[DFT-r2SCAN] HfTi3VN5 in Cm, no. 8, neutral H interstitial, cell size N_atoms = 30 (remark: doubtful: a missing or small moment may come from starting with too little spin, or none): D(E) averaged from about 0.4 eV below to about 0.4 eV above E_F = 0.382 states/eV per atom
[r2SCAN+rVV10] RbCrSnS4 in Pm, no. 6: atomic volume = 25.3 Å³ per atom
[r2SCAN+DMFT at 600 K with a fixed double counting, paramagnetic] Fe2Co2Ge in R-3m, no. 166: paramagnetic DMFT band gap = 0.0 eV, largest unscreened (instantaneous) local moment along one axis within DMFT = 2.53 μ_B, maximum persistent local moment μ_loc (one Cartesian component, paramagnetic DMFT) = 2.21 μ_B
[DFT-r2SCAN] Zr4Cu2In5 in P2/m: real part ε_1 of the complex permittivity for 633 nm light = 2.5, dielectric loss factor ε″ at 633 nm wavelength = 24
[DFT-r2SCAN] YAgS2 in P-42_1m, no. 113: Pugh's ratio B/G = 2.17, longitudinal elastic wave velocity (v_l) = 4.81 km s⁻¹, transverse acoustic velocity = 2.57 km s⁻¹, average sound velocity = 2.87 km s⁻¹, characteristic Debye temperature Θ = 305 K, minimum lattice thermal conductivity = 0.71 W m-1 K-1
[DFT-r2SCAN] ZrMn5Al7 in Cm, no. 8: elastic modulus c46 = -4.7 GPa
[r2SCAN+U] inverse trirutile Cr2TeO6, (211) slab: γ_surf = 1.54 J/m^2
[r2SCAN on a learned potential's paths] CaBiO2Cl in P21/m, Cl migration by the interstitial mechanism, charge: -1, path: the easiest: E_m = 0.01 eV
[r2SCAN+rVV10] CuF2·2H2O in C2/m, no. 12: G = 18.9 GPa, modulus of elasticity = 50.2 GPa, transverse contraction ratio = 0.33, density = 3.15 g/cm³, incompressibility K = 33.7 GPa, universal anisotropy index (5G_V/G_R + K_V/K_R − 6) = 4.0 [experiment: density = 2.93 g/cm³ (monoclinic, 298 K)]
[r2SCAN+rVV10] ordered CdTe0.5S0.5 in R3m, no. 160, T/K = 300: median mean free path of heat-carrying phonons = 56 nm, median group velocity v_g of the heat carriers = 1.6 km s⁻¹, median phonon lifetime (heat-carrying modes) = 32 ps
[MS-PBEl] CaLaAuGa in F-43m, no. 216: atomic volume = 25.6 Å³ per atom
[r2SCAN+rVV10 shifted to the HSE06 gap] manganese thiocyanate (Mn(SCN)2) in C2/m, no. 12: refractive index extrapolated to infinite wavelength = 2.02, ion-clamped dielectric constant = 4.07, n at 589 nm = 2.09, birefringence Δn at long wavelengths = 0.708, optical anisotropy Δn (589 nm) = 0.802, Abbe value = 19